Calculated properties

Task: estimate the PET-OMAD-S (machine-learned potential) result for Rh₆ScC₂Te₂ (#6).
Answer: volume of the unit cell (11 atoms) 166.5 Å³